{"compound": "MnTaO3F", "space_group": "P-1, No. 2", "method": "r2SCAN+U shifted to the HSE06 gap", "lowest photon energy with direct absorption coefficient α_dir ≥ 1 μm⁻¹ [eV]": 4.48, "computed offset of the absorption onset above the band gap [eV]": 0.13, "lowest photon energy with direct absorption coefficient α_dir ≥ 10 μm⁻¹ [eV]": 5.42, "absorption coefficient at 589 nm from direct transitions [per μm]": 0.00, "photovoltaic efficiency limit of a 0.5 μm film from direct optical transitions [%]": 0.0}
{"compound": "Pb2ZnO2Br2", "space_group": "C2/m, No. 12", "method": "r2SCAN+rVV10 shifted to the HSE06 gap", "lowest photon energy with direct absorption coefficient α_dir ≥ 1 μm⁻¹ [eV]": 3.53, "computed offset of the absorption onset above the band gap [eV]": 0.33, "lowest photon energy with direct absorption coefficient α_dir ≥ 10 μm⁻¹ [eV]": 4.29, "absorption coefficient at 589 nm from direct transitions [per μm]": 0.00, "photovoltaic efficiency limit of a 0.5 μm film from direct optical transitions [%]": 1.1}
{"compound": "C6PF15", "space_group": "R-3", "method": "r2SCAN+rVV10 shifted to the HSE06 gap", "lowest photon energy with direct absorption coefficient α_dir ≥ 1 μm⁻¹ [eV]": 6.56, "computed offset of the absorption onset above the band gap [eV]": 0.27, "lowest photon energy with direct absorption coefficient α_dir ≥ 10 μm⁻¹ [eV]": 6.59, "absorption coefficient at 589 nm from direct transitions [per μm]": 0.00, "photovoltaic efficiency limit of a 0.5 μm film from direct optical transitions [%]": 0.0}
{"compound": "C9H16Cl2NO8Pr", "space_group": "P-1, No. 2", "method": "r2SCAN+rVV10 shifted to the HSE06 gap", "remark": "4f levels left out", "lowest photon energy with direct absorption coefficient α_dir ≥ 1 μm⁻¹ [eV]": 4.39, "computed offset of the absorption onset above the band gap [eV]": 0.01, "lowest photon energy with direct absorption coefficient α_dir ≥ 10 μm⁻¹ [eV]": 4.60, "absorption coefficient at 589 nm from direct transitions [per μm]": 0.00, "photovoltaic efficiency limit of a 0.5 μm film from direct optical transitions [%]": 0.0}
{"compound": "GaTeF", "space_group": "Pm, No. 6", "method": "r2SCAN+rVV10 shifted to the HSE06 gap", "lowest photon energy with direct absorption coefficient α_dir ≥ 1 μm⁻¹ [eV]": 2.97, "computed offset of the absorption onset above the band gap [eV]": 0.09, "lowest photon energy with direct absorption coefficient α_dir ≥ 10 μm⁻¹ [eV]": 3.58, "absorption coefficient at 589 nm from direct transitions [per μm]": 0.00, "photovoltaic efficiency limit of a 0.5 μm film from direct optical transitions [%]": 4.6}
{"compound": "Be2CoBr6", "space_group": "C2/c, No. 15", "method": "r2SCAN+U+rVV10 shifted to the HSE06 gap", "lowest photon energy with direct absorption coefficient α_dir ≥ 1 μm⁻¹ [eV]": 3.97, "computed offset of the absorption onset above the band gap [eV]": 0.01, "lowest photon energy with direct absorption coefficient α_dir ≥ 10 μm⁻¹ [eV]": 6.45, "absorption coefficient at 589 nm from direct transitions [per μm]": 0.00, "photovoltaic efficiency limit of a 0.5 μm film from direct optical transitions [%]": 0.0}
{"compound": "NaPb2PuCl8", "space_group": "P2/m, No. 10", "method": "r2SCAN+rVV10 shifted to the HSE06 gap", "lowest photon energy with direct absorption coefficient α_dir ≥ 1 μm⁻¹ [eV]": 5.15, "computed offset of the absorption onset above the band gap [eV]": 1.72, "lowest photon energy with direct absorption coefficient α_dir ≥ 10 μm⁻¹ [eV]": 5.96, "absorption coefficient at 589 nm from direct transitions [per μm]": 0.00, "photovoltaic efficiency limit of a 0.5 μm film from direct optical transitions [%]": 0.1}
{"compound": "NaSrCeF6", "space_group": "P3, No. 143", "method": "r2SCAN+U shifted to the HSE06 gap", "lowest photon energy with direct absorption coefficient α_dir ≥ 1 μm⁻¹ [eV]": 5.56, "computed offset of the absorption onset above the band gap [eV]": 0.72, "lowest photon energy with direct absorption coefficient α_dir ≥ 10 μm⁻¹ [eV]": 10.16, "absorption coefficient at 589 nm from direct transitions [per μm]": 0.00, "photovoltaic efficiency limit of a 0.5 μm film from direct optical transitions [%]": 0.0}
{"compound": "K4MgW3O12", "space_group": "P-1, No. 2", "method": "r2SCAN shifted to the HSE06 gap", "lowest photon energy with direct absorption coefficient α_dir ≥ 1 μm⁻¹ [eV]": 6.53, "computed offset of the absorption onset above the band gap [eV]": 0.13, "lowest photon energy with direct absorption coefficient α_dir ≥ 10 μm⁻¹ [eV]": 6.60, "absorption coefficient at 589 nm from direct transitions [per μm]": 0.00, "photovoltaic efficiency limit of a 0.5 μm film from direct optical transitions [%]": 0.0}
{"compound": "C7H13N3O5", "space_group": "P21", "method": "r2SCAN+rVV10 shifted to the HSE06 gap", "lowest photon energy with direct absorption coefficient α_dir ≥ 1 μm⁻¹ [eV]": 5.58, "computed offset of the absorption onset above the band gap [eV]": 0.11, "lowest photon energy with direct absorption coefficient α_dir ≥ 10 μm⁻¹ [eV]": 6.61, "absorption coefficient at 589 nm from direct transitions [per μm]": 0.00, "photovoltaic efficiency limit of a 0.5 μm film from direct optical transitions [%]": 0.0}
{"compound": "LiScCr2O8", "space_group": "I-4m2", "method": "r2SCAN shifted to the HSE06 gap", "lowest photon energy with direct absorption coefficient α_dir ≥ 1 μm⁻¹ [eV]": 3.36, "computed offset of the absorption onset above the band gap [eV]": 0.23, "lowest photon energy with direct absorption coefficient α_dir ≥ 10 μm⁻¹ [eV]": 3.91, "absorption coefficient at 589 nm from direct transitions [per μm]": 0.00, "photovoltaic efficiency limit of a 0.5 μm film from direct optical transitions [%]": 1.8}
{"compound": "LiTlUBr6", "space_group": "P-31c, No. 163", "method": "r2SCAN+U shifted to the HSE06 gap", "lowest photon energy with direct absorption coefficient α_dir ≥ 1 μm⁻¹ [eV]": 2.96, "computed offset of the absorption onset above the band gap [eV]": 0.19, "lowest photon energy with direct absorption coefficient α_dir ≥ 10 μm⁻¹ [eV]": 4.55, "absorption coefficient at 589 nm from direct transitions [per μm]": 0.00, "photovoltaic efficiency limit of a 0.5 μm film from direct optical transitions [%]": 3.3}
{"compound": "K2Li2P2O7", "space_group": "C2/c, No. 15", "method": "r2SCAN shifted to the HSE06 gap", "lowest photon energy with direct absorption coefficient α_dir ≥ 1 μm⁻¹ [eV]": 8.09, "computed offset of the absorption onset above the band gap [eV]": 0.99, "lowest photon energy with direct absorption coefficient α_dir ≥ 10 μm⁻¹ [eV]": 8.90, "absorption coefficient at 589 nm from direct transitions [per μm]": 0.00, "photovoltaic efficiency limit of a 0.5 μm film from direct optical transitions [%]": 0.0}
{"compound": "Sr3BrCl5", "space_group": "C2/m, No. 12", "method": "r2SCAN+rVV10 shifted to the HSE06 gap", "lowest photon energy with direct absorption coefficient α_dir ≥ 1 μm⁻¹ [eV]": 6.58, "computed offset of the absorption onset above the band gap [eV]": 0.30, "lowest photon energy with direct absorption coefficient α_dir ≥ 10 μm⁻¹ [eV]": 7.30, "absorption coefficient at 589 nm from direct transitions [per μm]": 0.00, "photovoltaic efficiency limit of a 0.5 μm film from direct optical transitions [%]": 0.0}
{"compound": "La4Zr3O12", "space_group": "P1", "method": "r2SCAN shifted to the HSE06 gap", "lowest photon energy with direct absorption coefficient α_dir ≥ 1 μm⁻¹ [eV]": 5.63, "computed offset of the absorption onset above the band gap [eV]": 0.16, "lowest photon energy with direct absorption coefficient α_dir ≥ 10 μm⁻¹ [eV]": 6.08, "absorption coefficient at 589 nm from direct transitions [per μm]": 0.00, "photovoltaic efficiency limit of a 0.5 μm film from direct optical transitions [%]": 0.0}
{"compound": "Rb2UBr4F2", "space_group": "C2/m, No. 12", "method": "r2SCAN+U shifted to the HSE06 gap", "lowest photon energy with direct absorption coefficient α_dir ≥ 1 μm⁻¹ [eV]": 4.79, "computed offset of the absorption onset above the band gap [eV]": 1.37, "lowest photon energy with direct absorption coefficient α_dir ≥ 10 μm⁻¹ [eV]": 5.35, "absorption coefficient at 589 nm from direct transitions [per μm]": 0.00, "photovoltaic efficiency limit of a 0.5 μm film from direct optical transitions [%]": 0.1}